Simulation summary

Within PET-OMAD-S (machine-learned potential), In7N3As3Sb (Imm2, no. 44) (uniaxially strained by -0.8% along [001]) is found to have a lowest optical phonon at the zone centre (negative if imaginary) of 28.97 cm⁻¹. La2O2Te (P63/mmc) was studied in r2SCAN shifted to the HSE06 gap, where its refractive index at long wavelengths equals 2.40, its electronic permittivity equals 5.77, its refractive index at 589 nm equals 2.58, its birefringence at long wavelengths equals 0.119, its birefringence at 589 nm equals 0.087 and its onset of direct absorption at 1 per μm equals 2.34 eV. Within r2SCAN, Au2Sc (I4/mmm, no. 139) is found to have a mean Bader basin volume (Sc) of 10.3 Å³ and a mean Bader basin volume (Au) of 22.3 Å³. YMgAlS4 (Imma) was studied in r2SCAN, where its rms displacement at 298 K (Y, a) equals 0.097 Å, its rms displacement at 298 K (Y, b) equals 0.082 Å, its rms displacement at 298 K (Y, c) equals 0.096 Å, its rms displacement at 298 K (Mg, a) equals 0.104 Å, its rms displacement at 298 K (Mg, b) equals 0.117 Å and its rms displacement at 298 K (Mg, c) equals 0.107 Å. Experiment gives CrAs (Pnma) an ordered moment of 1.7 μB (MnP type, for Cr). MnP-type CrAs was studied in optB88-vdW, where its spin moment of Cr equals 2.33 μB and its spin moment of As equals 0.06 μB. Cadmium at the gold position (Cd_Au) in Au2Se3O10 (Cmc2_1, no. 36) (host decomposition products as atomic reservoirs) was studied in r2SCAN+rVV10 with HSE06 band edges (remark: further charges may be stable), where its formation energy with Fermi level at valence band top (charge 0) equals 2.04 eV and its formation energy with Fermi level at valence band top (charge -1) equals 3.25 eV. Within HSE06, AlTiZr2(110) (Fm-3m, no. 225) (thickness t = 7.2 Å) is found to have a net moment of 0.78 μB per atom. Within r2SCAN, Ag3Zn7 (C2/m) is found to have a permittivity at 633 nm (ε1) of -23 and a permittivity at 633 nm (ε2) of 20. Interstitial H in Mg3BN3 (P4/mmm) (in the growth that favours it most) was studied in r2SCAN with HSE06 band edges (remark: further charges may be stable), where its formation energy with Fermi level at valence band top (charge +1) equals -0.22 eV and its formation energy with Fermi level at valence band top (charge -1) equals 1.77 eV. Zr3Pd12In (P4/mmm) was studied in r2SCAN, where its interband ε2 (0.5 eV) equals 20, its interband ε2 (0.75 eV) equals 16, its interband ε2 (1 eV) equals 16, its interband ε2 (1.25 eV) equals 22, its interband ε2 (1.5 eV) equals 28 and its interband ε2 (2 eV) equals 44. Within r2SCAN with spin–orbit coupling, electrons in chalcopyrite MgSiN2 (I-42d) is found to have a highest power factor over relaxation time (300 K) of 2.7 ×10¹⁰ W/(m K² s), a highest power factor over relaxation time (600 K) of 7.7 ×10¹⁰ W/(m K² s) and a highest power factor over relaxation time (900 K) of 14 ×10¹⁰ W/(m K² s). Within r2SCAN with HSE06 band edges, lanthanum at the barium position (La_Ba) in Ag2BaS2 (P-3m1, no. 164) (in the growth environment that most promotes this defect) is found to have a formation energy with Fermi level in mid gap of 0.69 eV. Co3WTi4(110) (P4/mmm, no. 123) (thickness t = 6.4 Å) was studied in r2SCAN+rVV10, where its surface energy equals 2.58 J/m². Within r2SCAN+U, Pu2Rb3Br8 (C2/m, no. 12) is found to have a states at the Fermi level of 0.75 per eV per atom. Bi2CeCu3 (P-3m1, no. 164) was studied in HISS, where its theoretical band gap equals 0.00 eV. S on F's site in Zr(PO4)F (C2/c) was studied in HSE06 (remark: further charges may be stable), where its transition level above valence band (+3/+1) equals 1.57 eV, its transition level below conduction band (+3/+1) equals 4.56 eV, its transition level above valence band (+1/0) equals 2.02 eV, its transition level below conduction band (+1/0) equals 4.11 eV, its transition level above valence band (0/-1) equals 2.81 eV and its transition level below conduction band (0/-1) equals 3.32 eV.